{"compound": "AgPS₃", "space_group": "C2/m, No. 12", "method": "r2SCAN meta-GGA", "theoretical band gap [eV]": 1.56}
{"compound": "Sn₄Se₄Br", "space_group": "I4/m, No. 87", "method": "r²SCAN+rVV10", "theoretical band gap [eV]": 0.00}
{"compound": "BaMgSe₂", "space_group": "Pmmn, No. 59", "method": "r²SCAN+SOC", "theoretical band gap [eV]": 2.37}
{"compound": "ZnZrO3", "space_group": "Pnma", "method": "evGW@r²SCAN", "theoretical band gap [eV]": 5.12}